When Co84Y16 amorphous alloy is calculated with r2SCAN (remark: a learned potential made the glass), the harmonic heat capacity at 100 K is 0.237 J g⁻¹ K⁻¹, the harmonic heat capacity at 150 K is 0.306 J g⁻¹ K⁻¹, the harmonic heat capacity at 200 K is 0.339 J g⁻¹ K⁻¹, the harmonic heat capacity at 250 K is 0.356 J g⁻¹ K⁻¹, the harmonic heat capacity at 300 K is 0.366 J g⁻¹ K⁻¹ and the harmonic heat capacity at 400 K is 0.377 J g⁻¹ K⁻¹.
We ran r2SCAN+DMFT at 600 K on Nb2Sn3Ni3Li4O16 (Cm) and found that its smaller of the magnetic-ion shares of the valence and conduction band edge states in DMFT, taken as 0 when no gap exists or a wide band sets it is 1 %.
When Ir2Ni3Fe2 (C2/m) is calculated with r2SCAN, the average Bader volume of Fe is 9.8 Å^3, the average Bader volume of Ni is 11.0 Å^3 and the average Bader volume of Ir is 16.3 Å^3.
We ran r2SCAN+U on WYCa2O6 (C2/m) and found that its convex hull distance ΔE_hull is 83 meV per atom and its density ρ is 5.64 g/cc.